Simulation summary

orthorhombic HfTaN₃ (Pcca); r2SCAN; cell volume V 970.4 Å³; number of formula units Z 16
tetragonal Li₃Mg (I4/mmm); PBEsol; cell volume V 159.4 Å³; number of atoms in the cell 8
orthorhombic Ga₂AlBAs₄ (Pmm2); rVV10; unit cell volume (8 atoms) 200.4 Å³
rhombohedral MgMn₃Fe₈O₁₆ (R3m); r²SCAN+U; unit cell volume (hexagonal axes) 919.8 Å³; number of atoms in the cell 84
tetragonal ZrTiPt₂Pd₄ (P4/mmm); PBEsol; cell volume V (8 atoms) 121.3 Å³
orthorhombic NbVN₂ (Pmma); PBEsol; unit cell volume (Z = 2) 75.81 Å³; volume per atom 9.476 Å³
SrHgO2 (P63/mmc); r2SCAN; cell volume V (Z = 2) 161.7 Å³
tetragonal Ti₈Mo₂NiPt (I4/mmm); EAM (force field); unit-cell volume 395.3 Å³; number of atoms in the cell 24; volume per atom 16.47 Å³
wurtz-stannite CZSiS; r2SCAN; cell volume V (16 atoms) 286.4 Å³
tetragonal Mg₃IrAu₂ (P4/mmm); r2SCAN; conventional cell volume 99.14 Å³; number of formula units Z 1
cubic LiMg₂Ag (Fm3̄m); PET-MAD-S 1.6 (machine-learned potential); unit cell volume (16 atoms) 289.8 Å³
tetragonal Zr₂SiAs₃ (P4̄m2); r²SCAN+rVV10; volume of the conventional unit cell (6 atoms) 110.3 Å³; volume per atom 18.39 Å³
tetragonal ScNbGa (P4/nmm); r2SCAN; conventional cell volume 116.2 Å³; number of formula units Z 2
Pb9TiO11 (P4); r²SCAN+rVV10; unit cell volume (Z = 1) 380.5 Å³; volume per atom 18.12 Å³
AlGeO3 (C2/m); r²SCAN0; unit cell volume (Z = 4) 207.6 Å³
tetragonal RbKHg₂F₆ (P4/mmm); SevenNet-l3i5 (machine-learned potential); unit cell volume 195.2 Å³; number of formula units Z 1